Simulation summary

- YRhPtSi2 (space group P4/nmm, no. 129): GGA-PBE volume of the unit cell (Z = 2) 169.9 Å³
- TiNiCuZn (space group P4mm, no. 99): MACE-MPA-0 (machine-learned potential) volume of the unit cell (4 atoms) 53.75 Å³
- CsYTe3O8 (space group R-3): r²SCAN+D3 volume of the unit cell (hexagonal axes) 1334 Å³, number of atoms in the cell 78, volume per atom 17.10 Å³
- NbAl (space group I4_1/amd, no. 141): LDA volume of the unit cell 129.0 Å³, number of atoms in the cell 8, volume per atom 16.12 Å³